Calculated properties

Crystal & Space group & Theory & Remark & Net moment [μB/formula unit] \\
\hline
trigonal GaSiAs & P3m1, No. 156 & r2SCAN meta-GGA & - & 0.00 \\
trigonal Co$_4$Pt$_3$Ni$_3$ & P3m1, No. 156 & rVV10 & another spin order may be lower & 9.77 \\